DFT results

When AlCrRh$_4$Ga$_2$ intermetallic (P4/mmm) is calculated with MACE-MPA-0 (machine-learned potential), the volume of the conventional unit cell (8 atoms) is 111.2 Å³ and the volume per atom is 13.90 Å³.
We ran r²SCAN on W$_2$TaB$_2$ (tungsten tantalum boride) (P4/mbm) and found that its volume of the conventional unit cell (Z = 2) is 118.2 Å³.
We ran PET-MAD-S 1.6 (machine-learned potential) on ZrCdMg$_2$ intermetallic (P4/mmm) and found that its volume of the conventional unit cell is 85.63 Å³, its number of formula units Z is 1 and its volume per atom is 21.41 Å³.
When C₄N₂S₂BrCl (Pnma) is calculated with r²SCAN+rVV10, the volume of the conventional unit cell is 721.6 Å³ and the number of atoms in the cell is 40.
We ran GGA-PBE on Gd$_3$Ni$_2$ intermetallic (C2/m) and found that its volume of the conventional unit cell (Z = 4) is 464.4 Å³.
When CaCo$_2$O$_4$ (calcium cobalt oxide) (P2$_1$/m) is calculated with r²SCAN, the volume of the conventional unit cell is 149.1 Å³, the number of atoms in the cell is 14 and the volume per atom is 10.65 Å³.
When InGaSe$_3$ (indium gallium selenide) (Cc) is calculated with GGA-PBEsol, the volume of the conventional unit cell is 529.0 Å³, the number of atoms in the cell is 20 and the volume per atom is 26.45 Å³.
When WMo (Cmmm) is calculated with GGA-PBE, the volume of the conventional unit cell (12 atoms) is 191.6 Å³.